According to DFT-PBEsol, Hg2PbBi5 in Cm (+1.6% biaxial strain in the (010) plane) has a maximum first-shell bond length around mercury of 3.967 Å and an ε_⊥ (normal to the (010) plane) of -2.155 %.